Calculated properties

TiO2 in P6222 by PET-OMat-S (machine-learned potential) => unit cell volume (9 atoms) 182.2 Å³
Au4Pd4Zr in I4/mmm by r²SCAN => volume of the conventional unit cell (18 atoms) 298.3 Å³